DFT (r2SCAN) run on Fe2ZnRb2S4 (space group P4_2/nnm, no. 134) finished: cell volume (18 atoms) = 423.7 Å³, volume per atom = 23.54 Å³
DFT (LDA) run on NiFe2 (space group P-3m1, no. 164) finished: cell volume = 31.26 Å³, number of formula units Z = 1
DFT (r2SCAN) run on NaBaH3 (space group Pm-3m) finished: cell volume (5 atoms) = 76.55 Å³, volume per atom = 15.31 Å³
r2SCAN+rVV10 run on Mn5Si3-type Y5Si3 finished: cell volume = 392.8 Å³, number of formula units Z = 2
r2SCAN+rVV10 run on Si4TeBr6 (space group I-4, no. 82) finished: cell volume (44 atoms) = 1667 Å³
PET-MAD-S 1.6+D3(BJ) (machine-learned potential) run on SnHg2SiP4 (space group Aem2, no. 39) finished: cell volume = 732.9 Å³, number of formula units Z = 4
PET-OMAD-S (machine-learned potential) run on In2ZnAg (space group R-3m, no. 166) finished: cell volume (hexagonal axes, 12 atoms) = 240.6 Å³, volume per atom = 20.05 Å³
MACE-MPA-0 (machine-learned potential) run on Ge2SiN4 (space group P21/m) finished: cell volume = 167.0 Å³, number of formula units Z = 2, volume per atom = 11.93 Å³
optB88-vdW run on Rh2Ho (space group Fd-3m, no. 227) finished: cell volume (Z = 8) = 422.2 Å³, volume per atom = 17.59 Å³
DFT (PBE) run on ZnNiHf (space group P-62m, no. 189) finished: cell volume (9 atoms) = 139.0 Å³
DFT (LDA) run on GaNbO4 (gallium niobate) (space group P2_12_12, no. 18) finished: cell volume = 127.2 Å³, number of atoms in the cell = 12
PBE+D3 run on chalcopyrite silver gallium telluride finished: cell volume = 494.5 Å³, number of atoms in the cell = 16
r2SCAN+U run on VCrLi4O6 (space group C2, no. 5) finished: cell volume = 202.3 Å³, number of formula units Z = 2
DFT (r2SCAN) run on LiSb3O4Br2 (space group Amm2, no. 38) finished: cell volume (Z = 2) = 352.6 Å³
DFT (r2SCAN) run on Zn3RhNi2La3 (space group P-62m, no. 189) finished: cell volume (9 atoms) = 181.3 Å³, volume per atom = 20.15 Å³
vdW-DF-C09 run on MgScNi4 (space group F-43m) finished: cell volume (Z = 4) = 307.9 Å³
rVV10 run on Si3GeS8 (space group I-42m) finished: cell volume (24 atoms) = 519.0 Å³
HSE12s run on Ga12Cr (space group Im-3, no. 204) finished: cell volume (26 atoms) = 427.6 Å³
PBEsol+D3(BJ) run on GaAl3P4 (space group P-43m, no. 215) finished: cell volume = 160.6 Å³, number of formula units Z = 1
DFT (LDA) run on ordered Hg0.2Zn0.8S0.2Te0.3Se0.5 (space group C2, no. 5) finished: cell volume = 940.1 Å³, number of atoms in the cell = 40, volume per atom = 23.50 Å³
SevenNet-l3i5 (machine-learned potential) run on Ta2HfNbC2 (space group P-1) finished: cell volume (12 atoms) = 176.0 Å³
DFT (PBEsol) run on ScS (scandium monosulfide) (space group P6_3/mmc, no. 194) finished: cell volume (4 atoms) = 69.45 Å³
PET-MAD-S 1.6 (machine-learned potential) run on ordered Ba0.5Sr0.5 (space group P6_3/mmc, no. 194) finished: cell volume (4 atoms) = 239.4 Å³
hybrid DFT (HSE06) run on ZrHfPb2F12 (space group C222, no. 21) finished: cell volume = 454.2 Å³, number of formula units Z = 2, volume per atom = 14.19 Å³